Computed values

Compound  Symmetry  System  Method  Remark  Result
Al4HfTa2  No. 139  -  SevenNet-0 (machine-learned potential)  -  E_f -0.29 eV/atom
(001) IrO6Sr2Y surface  No. 14  O termination above 2 Sr and, on the other side, 2 O termination above YIr  r²SCAN  -  γ_avg 1.23 J/m2; tensile surface stress averaged over both faces and all in-plane directions 0.3 N/m
K2CaI2Cl2  I4/mmm  -  r²SCAN shifted to the HSE06 gap + spin-orbit coupling  -  threshold energy for direct absorption of 1 per micrometer 4.90 eV; theoretical absorption threshold measured from the band-gap energy 0.10 eV; threshold energy for direct absorption of 10 per micrometer 5.40 eV; absorption coefficient at 589 nm from direct transitions 0.00 per μm; ideal solar cell efficiency for a 0.5 μm thick absorber with direct absorption only 0.0 %
Mo2Ru4Si3Ti3  No. 139  -  GGA-PBEsol  -  D(E) averaged from about 0.4 eV below to about 0.4 eV above E_F 0.546 states/eV per atom; Voigt–Reuss–Hill shear modulus 103.0 GPa; Young's modulus (Voigt–Reuss–Hill average) 271.2 GPa; highest phonon frequency at q = 0 for the cell used in the calculation 396.9 cm-1; ΔH_mix relative to Ti3MoRu2 (P4/mmm) and Si3MoRu2 (P4/mmm) -138.0 meV atom⁻¹; isotropic Poisson ratio (VRH) 0.316
Ag2ZnGeTeS3  Cm  (111) surface  r²SCAN  -  surface energy γ 0.37 J/m2
Pb3Bi2S6  C2/m  at 300 K  r²SCAN+rVV10  -  a-axis lattice thermal conductivity 0.89 W/(m K); κ_lat (b axis) 1.4 W/(m K); lattice part of the thermal conductivity along c 0.48 W/(m K)
Co2Ga3Hf3Rh  No. 189  -  r²SCAN  -  PDOS(E_F) of hafnium 5d orbitals per eV per atom of Hf 0.60; PDOS(E_F) of cobalt 3d orbitals per eV per atom of Co 0.61; PDOS(E_F) of rhodium 4d orbitals per eV per atom of Rh 0.82; PDOS(E_F) of gallium 4s orbitals per eV per atom of Ga 0.021; PDOS(E_F) of gallium 4p orbitals per eV per atom of Ga 0.50
Ho3Rb3S8U  No. 166  -  HSE  4f levels left out  theoretical minimum direct band gap 2.75 eV
HfMoSi  No. 189  -  GGA-PBEsol  -  cell volume per atom 16.1 A^3/atom
(10-1) Mg2NiO3 surface  No. 12  Mg2NiO3 termination above Mg2NiO3, from the bulk band edges  HSE  -  surface IP 5.74 eV
P6222 NbGe2(10-10) on a F-43m AlP(110) substrate  -  -  r²SCAN+rVV10  this method failed a lab check: work of separation  work of interfacial separation 1.68 J/m2
Sc2SeSi  No. 141  -  r²SCAN+rVV10  -  compression modulus 85 GPa
MoSiTi  No. 62  -  r²SCAN  -  nearest-neighbour Mo–Si distance 2.47 Å; nearest-neighbour Ti–Si distance 2.61 Å
MnGe23O48  C2  -  r²SCANh  -  cell volume per atom 13.6 A^3/atom
CaAg2Ga2  I4/mmm  -  r²SCAN  -  Fermi-level density of states 0.48 per eV per atom
Mn24Fe5  Fmm2  -  r²SCAN  -  compression modulus 72 GPa
IrO12Sm6  No. 148  -  r²SCAN  -  total moment (4f moments not included) 0.00 μB per formula unit
Au3Ga2  No. 164  -  MS-B86bl  -  cell volume per atom 18.5 A^3/atom
Ba2CaLaTe4  No. 10  -  r²SCAN+rVV10  -  nearest-neighbour Ca–Te distance 3.22 Å; nearest-neighbour La–Te distance 3.25 Å; nearest-neighbour Ba–Te distance 3.44 Å
Pnma InSbS3(001)/I4/mmm Sr4As2O(001) interface  -  -  r²SCAN+rVV10 with HSE06 band edges  -  band offset VBM(InSbS3) − VBM(Sr4As2O) -1.76 eV; band offset CBM(InSbS3) − CBM(Sr4As2O) -1.35 eV
BaAuP  I-4m2  -  GGA-PBEsol  -  compression modulus 67 GPa
B8Be2MgSc  No. 38  -  r²SCAN  -  compression modulus 181 GPa
C7V8  No. 212  at 600 kelvin  r²SCAN  -  3rd-order/2nd-order force ratio in percent for thermal displacements with classical statistics 16; percentage of the inverse lifetime of heat-carrying phonons due to four-phonon collisions 4
KNbO3  Amm2  +1.6% biaxial strain in the (010) plane, other dimensions held  DD-r²SCANH  -  theoretical band gap E_g 4.18 eV